Calculated properties

[DFT-r2SCAN] HfRhPdAu (Pmmm, orthorhombic): field gradient Vzz (Pd) = -7.35 ×10²¹ V/m², field gradient's asymmetry (Pd) = 0.48, quadrupole coupling size (Pd) = 117 MHz, highest NQR line (Pd) = 33.8 MHz
[CHGNet 0.3.0 (machine-learned potential)] Ti2PtCuAl2 (P-6m2, hexagonal), under uniaxial strain of -2.4% in the [1-100] direction: energy relative to the unstrained cell = 1.989 meV/atom, uniaxial stress, positive in tension = -1.769 GPa
[DFT-r2SCAN] SrRu2C2 (Fddd, orthorhombic): mean Bader basin volume (Sr) = 16.6 Å³, mean Bader basin volume (Ru) = 15.5 Å³, mean Bader basin volume (C) = 11.3 Å³
[HSEsol] Ti3Pt4 (I4/mmm, tetragonal): calculated band gap = 0.00 eV
[r²SCAN with HSE06 band edges] WMoO6 (Amm2), Nb on Mo's site: unpaired electrons (charge +2) = 1, unpaired electrons (charge +1) = 0.00, unpaired electrons (charge -1) = 0.00
[DFT-r2SCAN] TiRhIn (P4/mmm, tetragonal) (remark: metallic, and in good metals electrons carry most of the heat): bulk over shear modulus = 2.08, longitudinal sound speed = 5.14 km/s, transverse sound speed = 2.78 km/s, mean sound speed = 3.10 km/s, Debye temperature = 360 K, minimum lattice thermal conductivity = 0.90 W/(m K)
[DFT-r2SCAN] Cu3VSe4 (P-43m), (110) surface, ending in half a plane of Cu2Se2 over CuVSe2: outer atoms move out from slab middle (Se) = 0.02 Å, outer atoms move out from slab middle (Cu) = -0.33 Å
[DFT-r2SCAN] monoclinic ZrO2 (P21/c), La on Zr's site next to N on O's site (remark: the host may rearrange around La_Zr–N_O(+5); La_Zr–N_O(+5) may not be converged): binding energy (positive if they attract) (La_Zr(0) + N_O(+5) → La_Zr–N_O(+5)) = 1.19 eV
[DFT-r2SCAN] Pd14AuGe (Amm2): field gradient Vzz (Ge) = 4.26 ×10²¹ V/m², field gradient's asymmetry (Ge) = 0.52, quadrupole coupling size (Ge) = 20.2 MHz, highest NQR line (Ge) = 3.29 MHz
[DFT-r2SCAN] LaSn2 (Cmmm, orthorhombic): field gradient Vzz (La) = 4.21 ×10²¹ V/m², field gradient's asymmetry (La) = 0.98, quadrupole coupling size (La) = 21.0 MHz, highest NQR line (La) = 4.03 MHz
[DFT-r2SCAN] Sc4InN2S (P-6m2, hexagonal) (remark: metallic, and in good metals electrons carry most of the heat): bulk over shear modulus = 1.42, longitudinal sound speed = 7.17 km/s, transverse sound speed = 4.32 km/s, mean sound speed = 4.78 km/s, Debye temperature = 567 K, minimum lattice thermal conductivity = 1.4 W/(m K)
[DFT-r2SCAN] YPt2Ge (Cmcm, orthorhombic): electrons per atom (filled shells, Y 4d) = 2.1, band centre from the Fermi level (filled shells, Y 4d) = -2.99 eV, electrons per atom (filled shells, Pt 5d) = 9.0, band centre from the Fermi level (filled shells, Pt 5d) = -3.55 eV, electrons per atom (filled shells, Ge 4s) = 1.4, band centre from the Fermi level (filled shells, Ge 4s) = -9.54 eV